{"formula": "FeO6Sr2Zn", "sg": "Fm-3m", "xc": "r²SCAN+U", "energy above hull (E_hull) [meV atom⁻¹]": 79, "DOS at the Fermi level [per eV per atom]": 0.45, "bare linear specific-heat coefficient γ_b [mJ/(mol K²)]": 10.6, "crystal density [g cm⁻³]": 5.61}
{"formula": "HfIn2Li2Pd2Sc", "sg": "P-4m2", "xc": "r2SCAN", "energy above hull (E_hull) [meV atom⁻¹]": 0.0, "atomisation energy per atom [eV per atom]": 3.95, "DOS at the Fermi level [per eV per atom]": 0.47, "bare linear specific-heat coefficient γ_b [mJ/(mol K²)]": 8.88, "crystal density [g cm⁻³]": 8.20, "formation enthalpy with spin-orbit coupling [eV per atom]": -0.630}
{"formula": "CuIrScSn", "sg": "F-43m", "xc": "r2SCAN", "energy above hull (E_hull) [meV atom⁻¹]": 110, "atomisation energy per atom [eV per atom]": 5.11, "DOS at the Fermi level [per eV per atom]": 0.48, "bare linear specific-heat coefficient γ_b [mJ/(mol K²)]": 4.48, "crystal density [g cm⁻³]": 10.54, "formation enthalpy with spin-orbit coupling [eV per atom]": -0.523}
{"formula": "As4Mo5", "sg": "I4/m", "xc": "r2SCAN", "Cv (T = 50 K) [J/(mol K)]": 39.6, "Cv (T = 100 K) [J/(mol K)]": 121.5, "Cv (T = 200 K) [J/(mol K)]": 188.1, "Cv (T = 298 K) [J/(mol K)]": 207.0, "Cv (T = 600 K) [J/(mol K)]": 219.6, "Cv (T = 1000 K) [J/(mol K)]": 223.2}
{"formula": "FeZr3", "sg": "P4/mmm", "xc": "PBEsol+DMFT", "electronic specific heat coefficient [mJ/(mol K²)]": 14.320}
{"formula": "Ti3NbC2", "sg": "R-3m", "xc": "r2SCAN", "energy above hull (E_hull) [meV atom⁻¹]": 79, "atomisation energy per atom [eV per atom]": 6.63, "DOS at the Fermi level [per eV per atom]": 0.74, "bare linear specific-heat coefficient γ_b [mJ/(mol K²)]": 10.44, "crystal density [g cm⁻³]": 5.36}
{"formula": "CuPt5W4", "sg": "P4/mmm", "xc": "r2SCAN", "energy above hull (E_hull) [meV atom⁻¹]": 59, "atomisation energy per atom [eV per atom]": 6.62, "DOS at the Fermi level [per eV per atom]": 0.57, "bare linear specific-heat coefficient γ_b [mJ/(mol K²)]": 13.4, "crystal density [g cm⁻³]": 19.76, "formation enthalpy with spin-orbit coupling [eV per atom]": -0.190}
{"formula": "Rh5Sc6Si", "sg": "Cmmm", "xc": "r2SCAN", "energy above hull (E_hull) [meV atom⁻¹]": 82, "atomisation energy per atom [eV per atom]": 5.64, "DOS at the Fermi level [per eV per atom]": 0.36, "bare linear specific-heat coefficient γ_b [mJ/(mol K²)]": 10.1, "crystal density [g cm⁻³]": 6.69}